tetragonal YHfGa6 [P4/mmm]
functional: rev-vdW-DF2
conventional cell volume: 145.4 Å³
number of atoms in the cell: 8

hexagonal MoPBr [P-6m2]
functional: PBE+D3(BJ)
conventional cell volume (Z = 2): 106.7 Å³

triclinic Bi24AuSb7S48 [P1]
functional: r2SCAN+rVV10
conventional cell volume (Z = 1): 2093 Å³
volume per atom: 26.16 Å³

wurtzite aluminum antimonide
functional: AM05
conventional cell volume (Z = 2): 117.9 Å³